Calculated properties

We ran PET-MAD-S 1.6 (machine-learned potential) on HfNbTi2Si4 in Pmmm and found that its unit cell volume is 124.6 Å³ and its number of formula units Z is 1.
We ran PET-OMAD-S (machine-learned potential) on Na4MgCd in I422 and found that its unit cell volume (12 atoms) is 368.2 Å³.
When AgNCO in Cmcm is calculated with rVV10, the unit cell volume (Z = 4) is 244.9 Å³ and the volume per atom is 15.30 Å³.
We ran r²SCAN+rVV10 on SmBe2ScS5 in P-4m2 and found that its unit cell volume is 165.3 Å³, its number of atoms in the cell is 9 and its volume per atom is 18.37 Å³.